K2RhO2F (space group P-3m1); HSE06+BSE; lowest optically allowed excitonic transition energy 2.845 eV